Computed values

Calculations on Ta2Pd (space group I4/mmm) with optB86b-vdW yield a mean density of states in a window of roughly ±0.2 eV centred on E_F of 0.892 states/eV per atom and a ⟨v_F⟩ of 3.999 10⁵ m/s.
Calculations on ReS4Sn (space group C2/m) (P = 2 GPa) with LDA yield a mean density of states in a window of roughly ±0.2 eV centred on E_F of 0.636 states/eV per atom and a highest spin moment of any atom of 0.000 Bohr magnetons.
With HSE06, we obtain for Pd3W (space group I4/mmm) a mean density of states in a window of roughly ±0.2 eV centred on E_F of 0.490 states/eV per atom and a ⟨v_F⟩ of 5.319 10⁵ m/s.
With PBEsol, we obtain for SnTi3 (space group Pm-3m) (-1.6% (001) biaxial strain) (remark: doubtful: the average over energy may be far from the value at the Fermi level itself, and can even change the other way) a mean density of states in a window of roughly ±0.2 eV centred on E_F of 1.397 states/eV per atom.
Calculations on Ga2MnV (space group F-43m) with HISS (remark: doubtful: a missing or small moment may come from starting with too little spin, or none) yield a mean density of states in a window of roughly ±0.2 eV centred on E_F of 0.136 states/eV per atom.
With WC, we obtain for LaScZn2 (space group P4/mmm) a mean density of states in a window of roughly ±0.2 eV centred on E_F of 1.039 states/eV per atom, a ⟨v_F⟩ of 2.737 10⁵ m/s, an intraband plasma frequency ω_p (isotropic average) of 3.929 eV, a ħω_p,ab of 4.194 eV, a c-axis Drude plasma frequency of 3.335 eV and a (ρλ)_avg over directions of 12.19 10⁻¹⁶ Ω m².
With WC, we obtain for MgPdCuSi (space group F-43m) a mean density of states in a window of roughly ±0.2 eV centred on E_F of 0.266 states/eV per atom and a ⟨v_F⟩ of 9.612 10⁵ m/s.
Calculations on the (101) surface of La2Rh2Pd (space group P4/mbm) (12.0 Å film) with PBEsol yield a mean density of states in a window of roughly ±0.2 eV centred on E_F of 0.474 states/eV per atom.
Calculations on TaIn2 (space group P6222) with HSE06 yield a mean density of states in a window of roughly ±0.2 eV centred on E_F of 0.498 states/eV per atom.
Calculations on A15 PtV3 (space group Pm-3n) (P = 1.5 GPa) with HSE06 yield a mean density of states in a window of roughly ±0.2 eV centred on E_F of 0.884 states/eV per atom.
Calculations on CuIn5Pd4 (space group P3m1) (+1% (0001) biaxial strain) with LDA yield a mean density of states in a window of roughly ±0.2 eV centred on E_F of 0.439 states/eV per atom.
With PBEsol, we obtain for PtRu2Ti (space group P4/mmm) (cell parameters taken from TiPtNi2) a mean density of states in a window of roughly ±0.2 eV centred on E_F of 0.896 states/eV per atom, a ⟨v_F⟩ of 4.624 10⁵ m/s, an intraband plasma frequency ω_p (isotropic average) of 7.219 eV, a ħω_p,ab of 7.378 eV, a c-axis Drude plasma frequency of 6.890 eV and a (ρλ)_avg over directions of 5.315 10⁻¹⁶ Ω m².
Calculations on the (110) surface plane of NiTi4Zn (space group P4/mmm) (8.4 Å thick film) with PBEsol yield a mean density of states in a window of roughly ±0.2 eV centred on E_F of 1.075 states/eV per atom, an electron spin polarization in an energy window around E_F of 7.59 % and a highest spin moment of any atom of 0.773 Bohr magnetons.
With r2SCAN, we obtain for Mn3RuV4 (space group Pmmm) a mean density of states in a window of roughly ±0.2 eV centred on E_F of 0.530 states/eV per atom.
Calculations on Ag3LaMg3Pr2 (space group Amm2) with PBEsol yield a mean density of states in a window of roughly ±0.2 eV centred on E_F of 2.307 states/eV per atom, an electron spin polarization in an energy window around E_F of 63.25 % and a highest spin moment of any atom of 2.148 Bohr magnetons.
With PBEsol, we obtain for hcp Co (space group P63/mmc) (under uniaxial strain of -2% in the [1-100] direction) a mean density of states in a window of roughly ±0.2 eV centred on E_F of 0.850 states/eV per atom, an electron spin polarization in an energy window around E_F of -61.76 %, a highest spin moment of any atom of 1.619 Bohr magnetons, an E(ε) − E(0) of 4.295 meV per atom and a longitudinal stress in uniaxial tension (+) or compression (−) of -6.398 GPa. Measurements on unstrained Co (P63/mmc) find an ordered moment of 1.72 μB (for Co, 0 K, neutron diffraction).